First-principles data

At the r2SCAN level, monoclinic Mg5In in Cm shows an electric field gradient Vzz at In of 4.80 ×10²¹ V/m², an asymmetry parameter η of the In EFG tensor of 0.46, an In quadrupolar coupling constant CQ (absolute value) of 89.7 MHz and a maximum indium nuclear quadrupole resonance (NQR) frequency of 14.7 MHz.
At the r2SCAN level, tetragonal ScPS in P4/nmm shows an electric field gradient Vzz at Sc of 1.82 ×10²¹ V/m², an asymmetry parameter η of the Sc EFG tensor of 0.00, a Sc quadrupolar coupling constant CQ (absolute value) of 9.66 MHz, a maximum scandium nuclear quadrupole resonance (NQR) frequency of 2.07 MHz, an electric field gradient Vzz at P of -12.4 ×10²¹ V/m² and an asymmetry parameter η of the P EFG tensor of 0.00.
According to r2SCAN, Ca3Cu2Sn4 in C2/m has an electric field gradient Vzz at Cu of 0.30 ×10²¹ V/m², an asymmetry parameter η of the Cu EFG tensor of 0.35, a Cu quadrupolar coupling constant CQ (absolute value) of 1.58 MHz and a maximum copper nuclear quadrupole resonance (NQR) frequency of 0.807 MHz.
According to r2SCAN, monoclinic SrTi(PO4)2 in C2/c has an electric field gradient Vzz at Sr of -3.41 ×10²¹ V/m², an asymmetry parameter η of the Sr EFG tensor of 0.59, a Sr quadrupolar coupling constant CQ (absolute value) of 25.1 MHz, a maximum strontium nuclear quadrupole resonance (NQR) frequency of 4.07 MHz, an electric field gradient Vzz at Ti of -5.12 ×10²¹ V/m² and an asymmetry parameter η of the Ti EFG tensor of 0.09.
According to r2SCAN, Ca2Ni3Rh in R-3m has an electric field gradient Vzz at Ca of 0.59 ×10²¹ V/m², an asymmetry parameter η of the Ca EFG tensor of 0.00, a Ca quadrupolar coupling constant CQ (absolute value) of 0.584 MHz, a maximum calcium nuclear quadrupole resonance (NQR) frequency of 0.125 MHz, an electric field gradient Vzz at Ni of -1.30 ×10²¹ V/m² and an asymmetry parameter η of the Ni EFG tensor of 0.09.
According to r2SCAN+rVV10, monoclinic Rb6Br2Cl3F in C2/m has an electric field gradient Vzz at Br of 1.19 ×10²¹ V/m², an asymmetry parameter η of the Br EFG tensor of 0.04, a Br quadrupolar coupling constant CQ (absolute value) of 8.88 MHz, a maximum bromine nuclear quadrupole resonance (NQR) frequency of 4.44 MHz, an electric field gradient Vzz at F of -0.55 ×10²¹ V/m² and an asymmetry parameter η of the F EFG tensor of 0.94.
According to r2SCAN+rVV10, Ag2MgSnTe4 in I-42m has an electric field gradient Vzz at Sn of 1.18 ×10²¹ V/m², an asymmetry parameter η of the Sn EFG tensor of 0.00, an electric field gradient Vzz at Te of 44.9 ×10²¹ V/m² and an asymmetry parameter η of the Te EFG tensor of 0.10.
At the r2SCAN level, trigonal SrMgCu2Zn2 in P-3m1 shows an electric field gradient Vzz at Zn of 3.85 ×10²¹ V/m², an asymmetry parameter η of the Zn EFG tensor of 0.00, a Zn quadrupolar coupling constant CQ (absolute value) of 11.4 MHz and a maximum zinc nuclear quadrupole resonance (NQR) frequency of 3.41 MHz.
At the r2SCAN+U level, orthorhombic Ba4Mn2PtO10 in Cmce shows an electric field gradient Vzz at Mn of -1.15 ×10²¹ V/m², an asymmetry parameter η of the Mn EFG tensor of 0.81, a Mn quadrupolar coupling constant CQ (absolute value) of 9.18 MHz and a maximum manganese nuclear quadrupole resonance (NQR) frequency of 2.51 MHz.
At the r2SCAN level, hexagonal La3RhIn3Ge2 in P-62m shows an electric field gradient Vzz at La of -2.86 ×10²¹ V/m², an asymmetry parameter η of the La EFG tensor of 0.47, a La quadrupolar coupling constant CQ (absolute value) of 14.3 MHz, a maximum lanthanum nuclear quadrupole resonance (NQR) frequency of 2.98 MHz, an electric field gradient Vzz at Rh of 4.21 ×10²¹ V/m² and an asymmetry parameter η of the Rh EFG tensor of 0.00.
At the r2SCAN level, monoclinic Pd2OF3 in Pm shows an electric field gradient Vzz at O of -14.6 ×10²¹ V/m², an asymmetry parameter η of the O EFG tensor of 0.15, an O quadrupolar coupling constant CQ (absolute value) of 9.07 MHz and a maximum oxygen nuclear quadrupole resonance (NQR) frequency of 2.71 MHz.
At the r2SCAN+rVV10 level, C16H20CuN4O6 in P-1 shows an electric field gradient Vzz at Cu of 3.85 ×10²¹ V/m², an asymmetry parameter η of the Cu EFG tensor of 0.75, a Cu quadrupolar coupling constant CQ (absolute value) of 20.5 MHz and a maximum copper nuclear quadrupole resonance (NQR) frequency of 11.2 MHz.
At the r2SCAN+rVV10 level, monoclinic ordered AgTe0.5SeS0.5 in Cc shows an electric field gradient Vzz at Te of -18.0 ×10²¹ V/m², an asymmetry parameter η of the Te EFG tensor of 0.58, an electric field gradient Vzz at S of 17.2 ×10²¹ V/m², an asymmetry parameter η of the S EFG tensor of 0.05, a S quadrupolar coupling constant CQ (absolute value) of 28.9 MHz and a maximum sulfur nuclear quadrupole resonance (NQR) frequency of 14.5 MHz.
According to r2SCAN, orthorhombic YSc4Hf in Amm2 has an electric field gradient Vzz at Y of -3.97 ×10²¹ V/m², an asymmetry parameter η of the Y EFG tensor of 0.02, an electric field gradient Vzz at Hf of -11.1 ×10²¹ V/m², an asymmetry parameter η of the Hf EFG tensor of 0.47, a Hf quadrupolar coupling constant CQ (absolute value) of 903 MHz and a maximum hafnium nuclear quadrupole resonance (NQR) frequency of 189 MHz.
At the r2SCAN+rVV10 level, Li2PbPaBr8 in P-1 shows an electric field gradient Vzz at Li of 0.081 ×10²¹ V/m², an asymmetry parameter η of the Li EFG tensor of 0.57, a Li quadrupolar coupling constant CQ (absolute value) of 0.079 MHz, a maximum lithium nuclear quadrupole resonance (NQR) frequency of 0.041 MHz, an electric field gradient Vzz at Pb of -17.9 ×10²¹ V/m² and an asymmetry parameter η of the Pb EFG tensor of 0.81.
According to r2SCAN, RbGa(HPO3)2 in P63mc has an electric field gradient Vzz at Rb of -1.44 ×10²¹ V/m², an asymmetry parameter η of the Rb EFG tensor of 0.00, a Rb quadrupolar coupling constant CQ (absolute value) of 4.65 MHz, a maximum rubidium nuclear quadrupole resonance (NQR) frequency of 2.33 MHz, an electric field gradient Vzz at Ga of 1.46 ×10²¹ V/m² and an asymmetry parameter η of the Ga EFG tensor of 0.00.